{"compound": "MgLaLuO4", "space_group": "Aem2", "method": "DFT (r2SCAN)", "cell volume V [Å³]": 359.0, "number of atoms in the cell": 28}
{"compound": "Mg2Zn3Se4Te", "space_group": "Imm2", "method": "DFT (PBEsol)", "cell volume V [Å³]": 499.6, "number of formula units Z": 2, "volume per atom [Å³]": 24.98}
{"compound": "LiCaN", "space_group": "Cmcm", "method": "DFT (r2SCAN)", "cell volume V [Å³]": 181.6, "number of atoms in the cell": 12, "volume per atom [Å³]": 15.13}
{"compound": "BaSn2Te2S", "space_group": "Pmn2_1", "method": "DFT (r2SCAN)", "cell volume V [Å³]": 397.9, "number of formula units Z": 2}